1. GaUI4 (space group C2/m): HSE06 hybrid DFT theoretical band gap 1.72 eV
2. SrCa2BN3 (space group P4/mmm): HSE06+SOC undoped Seebeck coefficient with scattering by density of states (600 K) -689 μV/K, undoped Seebeck coefficient with scattering by density of states (900 K) -469 μV/K
3. BaSrC3 (space group P-1), substitutional nitrogen on the carbon site: derived from HSE06, and from a hydrogen-like model (on r2SCAN+rVV10's band mass), and from the study of a defect (r2SCAN+rVV10, against HSE06's band edges) formation energy of the ionised donor at the conduction-band bottom 0.46 eV
4. C7H7Cl2NO2S (space group P-1): r2SCAN+rVV10 hole mass (at 19° from b) 5.6 m_e, hole mass (at 20° from the normal to the bc plane) 8.3 m_e, hole mass (at 5° from the normal to the ab plane) 25 m_e
5. NaLi4Cu3F12 (space group Im-3): r2SCAN meta-GGA field gradient Vzz (Na) 0.00 ×10²¹ V/m², field gradient Vzz (Li) 0.03 ×10²¹ V/m², field gradient Vzz (Cu) -17.1 ×10²¹ V/m², field gradient's asymmetry (Cu) 0.09, quadrupole coupling size (Cu) 91.1 MHz, highest NQR line (Cu) 45.6 MHz
6. MoCr2PtN (space group P4/mmm): r2SCAN meta-GGA (remark: metallic, and in good metals electrons carry most of the heat) bulk over shear modulus 1.91, longitudinal sound speed 5.88 km/s, transverse sound speed 3.27 km/s, mean sound speed 3.64 km/s, Debye temperature 465 K, minimum lattice thermal conductivity 1.3 W/(m K)
7. vertical WTe2/WSeS heterostructure of monolayers: HSE06 with r2SCAN's spin-orbit shift theoretical lower sheet's gap 1.904 eV, theoretical upper sheet's gap 1.139 eV
8. (11-20) CoNiCu2 surface (space group P3m1), 6.2 Å film: r2SCAN meta-GGA surface energy 2.14 J/m2